Calculated properties

## Na₅KSb₂ in #156
r2SCAN meta-GGA results
cell volume V: 250.3 Å³
number of formula units Z: 1

## Ni₂CaSi in #59
r2SCAN meta-GGA results
cell volume V: 134.4 Å³
number of formula units Z: 2

## ReSc₃O in #167
r2SCAN meta-GGA results
cell volume V (hexagonal axes): 483.6 Å³
number of atoms in the cell: 30

## Ba2FeTaO6 in P4/mmm
SevenNet-l3i5 (machine-learned potential) results
cell volume V (10 atoms): 139.1 Å³

## AgW in #65
DFT (PBEsol) results
cell volume V: 64.46 Å³
number of atoms in the cell: 4

## EuNa₂SiO₄ in #121
r2SCAN meta-GGA results
cell volume V (16 atoms): 207.8 Å³
volume per atom: 12.99 Å³

## Ga2Al2P3As in Amm2
PET-OMAD-S (machine-learned potential) results
cell volume V: 334.3 Å³
number of atoms in the cell: 16

## AlGa₃PAs₃ in #38
PBEsol+D3(BJ) results
cell volume V: 348.6 Å³
number of formula units Z: 2
volume per atom: 21.79 Å³

## Al₆RhNi₂Co₂Ru in #25
r2SCAN meta-GGA results
cell volume V: 146.4 Å³
number of formula units Z: 1

## SnTiS₃ in #62
r2SCAN+rVV10 results
cell volume V: 451.0 Å³
number of formula units Z: 4
volume per atom: 22.55 Å³

## SnNa₂BeS₄ in #82
optB88-vdW results
cell volume V (16 atoms): 360.0 Å³
volume per atom: 22.50 Å³

## Al₃Ta₂Sc₂ in #191
DFT (PBEsol) results
cell volume V (Z = 1): 124.6 Å³

## AgLa₂LiO₂Te₂ in #115
r2SCAN meta-GGA results
cell volume V: 175.9 Å³
number of atoms in the cell: 8

## B₆N₅Sb in #189
rev-vdW-DF2 results
cell volume V: 131.2 Å³
number of atoms in the cell: 12

## Al₂YN₃ in #164
PET-MAD-S 1.6 (machine-learned potential) results
cell volume V (6 atoms): 61.89 Å³

## Na₅H₇Se₄O₁₈ in #2
r2SCAN meta-GGA results
cell volume V: 396.2 Å³
number of formula units Z: 1